DFT results

compound & space group & system & method & result \\
\hline
MgCoZn & #74 & - & r2SCAN+DMFT at 600 K with a fixed double counting & percentage of magnetic-ion-derived states at the poorer edge of the DMFT gap Eg, reported as 0 if Eg is zero or set by a wide band 0.00 % \\
Nb₂Fe₃Al & #194 & double counting: fixed, bands: pbesol, kelvin: 600 & PBEsol+DMFT at 600 K with a fixed double counting & percentage of magnetic-ion-derived states at the poorer edge of the DMFT gap Eg, reported as 0 if Eg is zero or set by a wide band 0.00 % \\
3R-silver nickel oxide & - & - & PBEsol+DMFT at 600 K & percentage of magnetic-ion-derived states at the poorer edge of the DMFT gap Eg, reported as 0 if Eg is zero or set by a wide band 0.00 % \\
Y₂FeIr₃ & #194 & double counting: fixed, kelvin: 300 & r2SCAN+DMFT at 300 K with a fixed double counting & percentage of magnetic-ion-derived states at the poorer edge of the DMFT gap Eg, reported as 0 if Eg is zero or set by a wide band 0.00 % \\
MnCo₂ & #164 & - & r2SCAN+DMFT at 600 K with a fixed double counting & percentage of magnetic-ion-derived states at the poorer edge of the DMFT gap Eg, reported as 0 if Eg is zero or set by a wide band 0.00 % \\
NaCaNi₂Ti₈N₁₂ & #12 & double counting: fixed, bands: pbesol, kelvin: 600 & PBEsol+DMFT at 600 K with a fixed double counting & percentage of magnetic-ion-derived states at the poorer edge of the DMFT gap Eg, reported as 0 if Eg is zero or set by a wide band 0.00 % \\
HfTa₃Mn₃Fe₄Zn & #156 & double counting: fixed, bands: pbesol, kelvin: 600 & PBEsol+DMFT at 600 K with a fixed double counting & percentage of magnetic-ion-derived states at the poorer edge of the DMFT gap Eg, reported as 0 if Eg is zero or set by a wide band 0.00 % \\
ilmenite-type cobalt metatitanate & - & double counting: following, bands: pbesol, kelvin: 600 & PBEsol+DMFT at 600 K & percentage of magnetic-ion-derived states at the poorer edge of the DMFT gap Eg, reported as 0 if Eg is zero or set by a wide band 6 % \\
Hf2TiC3 & P-3m1 & - & r2SCAN+DMFT at 600 K with a fixed double counting & percentage of magnetic-ion-derived states at the poorer edge of the DMFT gap Eg, reported as 0 if Eg is zero or set by a wide band 0.00 % \\
Co4GeSi & P3m1 & double counting: fixed, bands: pbesol, kelvin: 600 & PBEsol+DMFT at 600 K with a fixed double counting & percentage of magnetic-ion-derived states at the poorer edge of the DMFT gap Eg, reported as 0 if Eg is zero or set by a wide band 0.00 % \\
Co₃Pd₅ & #65 & double counting: fixed, kelvin: 600 & PBEsol+DMFT at 600 K with a fixed double counting & percentage of magnetic-ion-derived states at the poorer edge of the DMFT gap Eg, reported as 0 if Eg is zero or set by a wide band 0.00 %; average long-lived magnetic moment of the Co atoms from DMFT 1.90 μB \\
Cu3O4 & P21/c & double counting: following, bands: pbesol, kelvin: 600 & PBEsol+DMFT at 600 K & percentage of magnetic-ion-derived states at the poorer edge of the DMFT gap Eg, reported as 0 if Eg is zero or set by a wide band 0.00 % \\
Sc₂TiN₃ & #139 & - & PBEsol+DMFT at 600 K & percentage of magnetic-ion-derived states at the poorer edge of the DMFT gap Eg, reported as 0 if Eg is zero or set by a wide band 0.00 % \\
Hf₈CoPd₉Sn₈ & #216 & double counting: fixed, bands: r2scan, kelvin: 600 & r2SCAN+DMFT at 600 K with a fixed double counting & percentage of magnetic-ion-derived states at the poorer edge of the DMFT gap Eg, reported as 0 if Eg is zero or set by a wide band 0.00 % \\
CaSc₂Rh₃ & #123 & - & PBEsol+DMFT at 600 K with a fixed double counting & percentage of magnetic-ion-derived states at the poorer edge of the DMFT gap Eg, reported as 0 if Eg is zero or set by a wide band 0.00 % \\
zinc-blende manganese mononitride & - & j: 0.38, double counting: fixed, bands: pbesol, kelvin: 600 & PBEsol+DMFT at 600 K with J = 0.38 eV and a fixed double counting & percentage of magnetic-ion-derived states at the poorer edge of the DMFT gap Eg, reported as 0 if Eg is zero or set by a wide band 0.00 % \\